DFT results

At the r2SCAN meta-GGA level, wollastonite-type CaGeO3 shows an RMS displacement per Cartesian direction of O atoms at 0 K of 6.2 pm, an RMS displacement per Cartesian direction of O atoms at 300 K of 10.7 pm, an RMS displacement per Cartesian direction of Ca atoms at 0 K of 4.8 pm, an RMS displacement per Cartesian direction of Ca atoms at 300 K of 8.7 pm, an RMS displacement per Cartesian direction of Ge atoms at 0 K of 3.7 pm and an RMS displacement per Cartesian direction of Ge atoms at 300 K of 7.7 pm.
At the r2SCAN meta-GGA level, chalcopyrite GaAlAs2 (space group I-42d) shows an RMS displacement per Cartesian direction of Al atoms at 0 K of 5.1 pm, an RMS displacement per Cartesian direction of Al atoms at 300 K of 8.9 pm, an RMS displacement per Cartesian direction of Ga atoms at 0 K of 4.3 pm, an RMS displacement per Cartesian direction of Ga atoms at 300 K of 9.1 pm, an RMS displacement per Cartesian direction of As atoms at 0 K of 4.0 pm and an RMS displacement per Cartesian direction of As atoms at 300 K of 8.3 pm.
At the r2SCAN meta-GGA level, 3C-SiC (space group F-43m) shows an RMS displacement per Cartesian direction of C atoms at 0 K of 4.7 pm, an RMS displacement per Cartesian direction of C atoms at 300 K of 5.4 pm, an RMS displacement per Cartesian direction of Si atoms at 0 K of 3.9 pm and an RMS displacement per Cartesian direction of Si atoms at 300 K of 4.9 pm.
According to r2SCAN meta-GGA, BN (space group F-43m) has an RMS displacement per Cartesian direction of B atoms at 0 K of 4.4 pm, an RMS displacement per Cartesian direction of B atoms at 300 K of 4.8 pm, an RMS displacement per Cartesian direction of N atoms at 0 K of 4.0 pm and an RMS displacement per Cartesian direction of N atoms at 300 K of 4.4 pm.
According to r2SCAN meta-GGA, half-Heusler TiPtSn has an RMS displacement per Cartesian direction of Ti atoms at 0 K of 4.1 pm, an RMS displacement per Cartesian direction of Ti atoms at 300 K of 6.6 pm, an RMS displacement per Cartesian direction of Sn atoms at 0 K of 3.3 pm, an RMS displacement per Cartesian direction of Sn atoms at 300 K of 6.7 pm, an RMS displacement per Cartesian direction of Pt atoms at 0 K of 2.9 pm and an RMS displacement per Cartesian direction of Pt atoms at 300 K of 6.5 pm.
According to r2SCAN meta-GGA, ζ-Nb2O5 has an RMS displacement per Cartesian direction of O atoms at 0 K of 5.6 pm, an RMS displacement per Cartesian direction of O atoms at 300 K of 8.3 pm, an RMS displacement per Cartesian direction of Nb atoms at 0 K of 3.3 pm and an RMS displacement per Cartesian direction of Nb atoms at 300 K of 6.6 pm.